First-principles data

monoclinic Ca2CoNbO6 (P2_1/c, monoclinic) by r2SCAN+U -> average volume per atom 11.0 A^3/atom
CaYAl3O7 (Cmm2) by r2SCAN -> average volume per atom 12.4 A^3/atom